Computed values

PBEsol predicts that cubic Ba2Ge (space group #225) has a mean linear thermal expansion coefficient at 300 K of 17.21 10⁻⁶/K, a mean Grüneisen parameter at 300 K of 1.169, a heat capacity at constant pressure at 300 K of 75.24 J/(mol K) and an entropy at 298.15 K of 155.73 J/(mol K).
r²SCAN gives tetragonal BCuS2 (space group #122) a mean linear thermal expansion coefficient at 300 K of 8.096 10⁻⁶/K, a mean Grüneisen parameter at 300 K of 1.294, a heat capacity at constant pressure at 300 K of 78.76 J/(mol K) and an entropy at 298.15 K of 81.60 J/(mol K).
r²SCAN gives monoclinic CuInO2 (space group #12) a mean linear thermal expansion coefficient at 300 K of 3.438 10⁻⁶/K, a mean Grüneisen parameter at 300 K of 0.567, a heat capacity at constant pressure at 300 K of 80.28 J/(mol K) and an entropy at 298.15 K of 95.36 J/(mol K).
r²SCAN predicts that cubic Ir3RhSb4Ti4 (space group #215) has a mean linear thermal expansion coefficient at 300 K of 6.563 10⁻⁶/K, a mean Grüneisen parameter at 300 K of 1.649, a heat capacity at constant pressure at 300 K of 281.4 J/(mol K) and an entropy at 298.15 K of 370.4 J/(mol K).
PBEsol predicts that cubic Al3Ru4Sn (space group #229) has a mean linear thermal expansion coefficient at 300 K of 8.252 10⁻⁶/K, a mean Grüneisen parameter at 300 K of 1.973, a heat capacity at constant pressure at 300 K of 187.44 J/(mol K) and an entropy at 298.15 K of 218.08 J/(mol K).
When BaO (B1, Fm-3m) is measured, the linear thermal expansion coefficient is 17.8 10⁻⁶/K (293 to 1148 K). When BaO (Fm-3m) is measured, the Grüneisen parameter is 1.56 and the heat capacity is 47.78 J/(mol K). When BaO (phase not stated) is measured, the standard entropy is 16.8 cal/(mol K) (298 K, nonstoichiometric phase). PBEsol gives cubic BaO (space group #216) a mean linear thermal expansion coefficient at 300 K of 4.033 10⁻⁶/K, a mean Grüneisen parameter at 300 K of 0.439, a heat capacity at constant pressure at 300 K of 45.62 J/(mol K) and an entropy at 298.15 K of 68.42 J/(mol K).
PBEsol predicts that tetragonal ordered Hf0.5Ti0.5O2 (space group #141) has a mean linear thermal expansion coefficient at 300 K of 3.178 10⁻⁶/K, a mean Grüneisen parameter at 300 K of 0.767, a heat capacity at constant pressure at 300 K of 56.52 J/(mol K) and an entropy at 298.15 K of 61.02 J/(mol K).
In the lab, CdSe (P63mc) shows a linear thermal expansion coefficient of 3.8 10⁻⁶/K (300 K). In the lab, CdSe (hexagonal, P63mc) shows a standard entropy of 83.3 J/(mol K) (298 K). In the lab, CdSe (α, P63mc) shows a heat capacity of 49.43 J/(mol K) (298 K). PET-OMAD-S (machine-learned potential) gives sphalerite-type CdSe a mean linear thermal expansion coefficient at 300 K of 3.129 10⁻⁶/K, a mean Grüneisen parameter at 300 K of 0.339, a heat capacity at constant pressure at 300 K of 48.20 J/(mol K) and an entropy at 298.15 K of 86.56 J/(mol K).